Computed values

Compound  Symmetry  Theory  Result
Fe2RhO6  P42/mnm  r2SCAN+U  elastic stiffness C11 247 GPa; elastic stiffness C12 177 GPa; elastic stiffness C13 152 GPa; elastic stiffness C33 386 GPa; elastic stiffness C44 96.3 GPa; elastic stiffness C66 176 GPa
Sr3V2O6  P-1  r2SCAN+U  elastic stiffness C11 174 GPa; elastic stiffness C12 110 GPa; elastic stiffness C13 82.2 GPa; elastic stiffness C22 156 GPa; elastic stiffness C23 104 GPa; elastic stiffness C33 175 GPa
ScCu5Zn2  P4/mmm  r2SCAN meta-GGA  elastic stiffness C11 215 GPa; elastic stiffness C12 43.5 GPa; elastic stiffness C13 110 GPa; elastic stiffness C33 143 GPa; elastic stiffness C44 73.9 GPa; elastic stiffness C66 17.0 GPa
ZrSe2S  P21/m  r2SCAN+rVV10  elastic stiffness C44 20.2 GPa; elastic stiffness C55 14.7 GPa; elastic stiffness C66 32.4 GPa; elastic stiffness C15 -2.4 GPa; elastic stiffness C25 -0.3 GPa; elastic stiffness C35 1.3 GPa
Rb5AuCl4  I4/mmm  r2SCAN+rVV10  elastic stiffness C11 27.3 GPa; elastic stiffness C12 20.0 GPa; elastic stiffness C13 4.1 GPa; elastic stiffness C33 43.7 GPa; elastic stiffness C44 4.0 GPa; elastic stiffness C66 19.5 GPa
Fe2(C2O4)(HPO4)2·2H2O  P-1  r2SCAN+U+rVV10  elastic stiffness C11 74.3 GPa; elastic stiffness C12 29.4 GPa; elastic stiffness C13 21.2 GPa; elastic stiffness C22 81.8 GPa; elastic stiffness C23 21.1 GPa; elastic stiffness C33 124 GPa
Cu4S2Cl5  P-1  r2SCAN meta-GGA  elastic stiffness C11 48.7 GPa; elastic stiffness C12 21.6 GPa; elastic stiffness C13 14.0 GPa; elastic stiffness C22 71.3 GPa; elastic stiffness C23 19.5 GPa; elastic stiffness C33 62.8 GPa
C8H10N2OS  P-1  r2SCAN+rVV10  elastic stiffness C45 -2.0 GPa; elastic stiffness C46 3.7 GPa; elastic stiffness C56 -3.1 GPa
C20H22N4O6  P-1  r2SCAN+rVV10  elastic stiffness C11 14.4 GPa; elastic stiffness C12 10.7 GPa; elastic stiffness C13 12.0 GPa; elastic stiffness C22 26.3 GPa; elastic stiffness C23 9.2 GPa; elastic stiffness C33 24.2 GPa
Y13Co2  P-1  r2SCAN meta-GGA  elastic stiffness C24 -2.5 GPa; elastic stiffness C25 -2.6 GPa; elastic stiffness C26 -6.8 GPa; elastic stiffness C34 -1.1 GPa; elastic stiffness C35 4.6 GPa; elastic stiffness C36 1.4 GPa
GaPSe2S2  C2  r2SCAN+rVV10  elastic stiffness C44 30.2 GPa; elastic stiffness C55 22.9 GPa; elastic stiffness C66 32.4 GPa; elastic stiffness C15 -4.4 GPa; elastic stiffness C25 -1.5 GPa; elastic stiffness C35 -2.1 GPa
Mg3Al  Pm-3m  r2SCAN meta-GGA  elastic stiffness C11 78.3 GPa; elastic stiffness C12 33.4 GPa; elastic stiffness C44 31.9 GPa
YIrSn2  Cmcm  r2SCAN meta-GGA  elastic stiffness C11 191 GPa; elastic stiffness C12 64.9 GPa; elastic stiffness C13 114 GPa; elastic stiffness C22 134 GPa; elastic stiffness C23 80.2 GPa; elastic stiffness C33 134 GPa
C8H14CuO12  P21  r2SCAN+rVV10  elastic stiffness C44 7.1 GPa; elastic stiffness C55 4.6 GPa; elastic stiffness C66 8.8 GPa; elastic stiffness C15 4.0 GPa; elastic stiffness C25 1.9 GPa; elastic stiffness C35 -0.1 GPa
NiGaCr4S8  F-43m  r2SCAN meta-GGA  elastic stiffness C11 155 GPa; elastic stiffness C12 62.7 GPa; elastic stiffness C44 51.8 GPa
LaMnAl4  Pmma  r2SCAN meta-GGA  elastic stiffness C44 71.9 GPa; elastic stiffness C55 51.0 GPa; elastic stiffness C66 76.1 GPa